Computed values

formula  space group  system  method  result
Au2 Ba2 Lu1 Te6 Y1  C2/m  -  PBEsol  computed minimum direct band gap 0.708 eV
Cu2 Hg1 S2 Se2 Ti1  Fmm2  -  HSE06  computed minimum direct band gap 1.284 eV
Ag4 C4 N4 S1 Te3  Pm  -  PBEsol  computed minimum direct band gap 1.537 eV
Cd1 Hf1 N2  R-3m  biaxially strained by -0.8% in the (0001) plane  HSE06  computed minimum direct band gap 3.313 eV; strain energy 2.542 meV per atom; average in-plane normal stress (+ tensile, − compressive) -3.917 GPa